| Formula | Symmetry | System | Functional | Remark | Result |
|---|---|---|---|---|---|
| In0.4375Al0.5625As0.5P0.5/In0.875Ga0.125P on In0.875Ga0.125P(001) | - | - | HSE06 + SOC | - | VBO (In₀.₄₃₇₅Al₀.₅₆₂₅As₀.₅P₀.₅ − In₀.₈₇₅Ga₀.₁₂₅P) 0.000 eV; theoretical band gap E_g of In₀.₄₃₇₅Al₀.₅₆₂₅As₀.₅P₀.₅ 1.844 eV; theoretical band gap E_g of In₀.₈₇₅Ga₀.₁₂₅P 1.446 eV |
| cubic calcium indium oxide (Ca₃InO) | Pm3̄m, no. 221 | - | DFT (r2SCAN) | metallic, and in good metals electrons carry most of the heat | electronic part of the thermal conductivity at 300 K derived from the electrical resistivity via the W–F law 20 W/(m·K); K/μ 1.78; longitudinal speed of sound 5.11 km/s; transverse acoustic velocity 2.89 km/s; Debye velocity 3.22 km/s; Θ_D 337 K; amorphous limit of the lattice thermal conductivity 0.75 W/(m·K) |
| ZrTe2 | P63mc | - | rVV10 | - | lowest Γ-point phonon frequency excluding acoustic modes (imaginary reported as negative) 18.55 cm^-1 |
| MgTiRhTl | F-43m | - | DFT-PBEsol | - | ΔH_f -0.21 eV atom⁻¹ |
| trigonal zinc titanium nitride (ZnTiN₂) | P3m1, no. 156 | - | r²SCAN+rVV10 | - | electron effective mass m* 1.72 m_e |
| monoclinic intermetallic Pt₃Pd₇ | C2/m, no. 12 | (100)-oriented surface, thickness t = 20.6 Å | DFT (LDA) | - | work function Φ 5.24 eV |
| triclinic Cu₄P₃Se₄ | P1̄, no. 2 | (011)-oriented surface, outermost layer Se, subsurface Cu | DFT (r2SCAN) | - | theoretical band gap at the surface 1.07 eV |
| SeO2 | P212121 | - | r²SCAN+rVV10 and r²SCAN | signs depend on the cell's orientation | piezoelectric constant e14 0.13 C/m²; piezoelectric constant e25 0.46 C/m²; piezoelectric constant e36 0.61 C/m² |
| monoclinic intermetallic CaRhAl₁₁ | C2/m, no. 12 | - | DFT (r2SCAN) | - | 450 nm reflectance 73 %; 550 nm reflectance 72 %; 633 nm reflectance 74 %; 650 nm reflectance 74 % |
| hexagonal Nd₃WO₆(BO₃) | P6₃, no. 173 | for T = 600 K | DFT (r2SCAN) | - | κ_ph 1.6 W/(m·K); phonon thermal conductivity of the isotopically pure crystal 1.7 W/(m·K); lattice thermal conductivity κ_L for 100 nm grains 1.4 W/(m·K); lattice thermal diffusivity 0.56 mm²/s; constant-volume volumetric heat capacity ρc_v 2.88 MJ/(m³ K); heat-capacity-weighted anharmonic phonon linewidth as a percentage of frequency 5.2 |
| orthorhombic intermetallic BaZnAl | Cmcm, no. 63 | - | r²SCAN+rVV10 | - | Zn NQCC (absolute value) 6.43 MHz; max. NQR freq. (Zn) 1.92 MHz; aluminum electric field gradient (V_zz) -0.95 ×10²¹ V/m²; asymmetry parameter of the electric field gradient at Al 0.07; Al NQCC (absolute value) 3.36 MHz; max. NQR freq. (Al) 1.01 MHz |
| monoclinic K₂UI₄Br₂ | C2/m, no. 12 | - | r²SCAN+U | - | electron effective mass m* 20.00 m_e |
| monoclinic C₁₂H₁₄CdCl₂N₂ | P2₁/c, no. 14 | - | r²SCAN+rVV10 | - | bulk modulus B_0 14 GPa |
| monoclinic CrBr₂Cl | C2/m, no. 12 | - | r²SCAN+U+rVV10 | - | elastic stiffness C11 61.5 GPa; elastic stiffness C12 15.5 GPa; elastic stiffness C13 5.6 GPa; elastic stiffness C22 74.1 GPa; elastic stiffness C23 5.0 GPa; elastic stiffness C33 26.0 GPa |
| tetragonal intermetallic LiBa₂Pd₄Bi₃ | P4̄m2, no. 115 | - | r²SCAN+rVV10 | - | real part of the relative permittivity at 633 nm -1.7; Im(ε) at 633 nm 10 |
| monoclinic GeIrSe₄ | C2/m, no. 12 | - | r²SCAN+rVV10 | - | elastic stiffness C44 46.6 GPa; elastic stiffness C55 9.7 GPa; elastic stiffness C66 8.9 GPa; elastic stiffness C15 5.5 GPa; elastic stiffness C25 -7.6 GPa; elastic stiffness C35 -22.7 GPa |
| tetragonal intermetallic CaPtGaAl₂ | I4mm, no. 107 | - | DFT (r2SCAN) | metallic, and in good metals electrons carry most of the heat | electronic part of the thermal conductivity at 300 K derived from the electrical resistivity via the W–F law 60 W/(m·K); K/μ 2.18; longitudinal speed of sound 4.77 km/s; transverse acoustic velocity 2.54 km/s; Debye velocity 2.84 km/s; Θ_D 316 K; amorphous limit of the lattice thermal conductivity 0.76 W/(m·K) |
| MoCo4Al5 | P4/mmm | +1.2% biaxial strain in the (001) plane | HSE03 | - | theoretical energy gap 0.00 eV |
| cubic intermetallic Ba₃Pd₄Cu₄ | I4̄3m, no. 217 | - | DFT (r2SCAN) | - | localized surface plasmon resonance quality factor −ε_1/ε_2 at 633 nm 0.17; solar-weighted absorptance of an optically thick sample 45 %; light transmittance τ_v of a 10 nm layer 29 %; average interband ε₂ between 800 and 2500 nm 28 |
| triclinic Mg₇(HPO₄)₄(PO₄)₂ | P1̄, no. 2 | - | DFT (r2SCAN) | - | hull distance 0.0 meV/atom; cohesive energy of the solid 5.24 eV atom⁻¹; theoretical density 2.97 g/cm³ |
| orthorhombic intermetallic Sr₂CaBi₂ | Ibam, no. 72 | - | r²SCAN+rVV10 | - | VB1–VB2 splitting 0.01 eV |
| monoclinic barium arsenide (Ba₅As₂) | C2/c, no. 15 | (001)-oriented surface, thickness t = 4.3 Å | PET-OMat-S (machine-learned potential) | - | γ_surf 0.27 J/m2 |
| rhombohedral holmium iron iodide (Ho₇FeI₁₂) | R3̄, no. 148 | - | r²SCAN+rVV10 | - | net magnetic moment excluding 4f moments 1 μB per formula unit; μ₀M (excl. 4f moments) 0.016 T |
| SrY2Si3O10 | P21/m | Sr and Y on each other's sites, charge: 0 | DFT (r2SCAN) | - | formation energy of a close antisite pair 1.55 eV |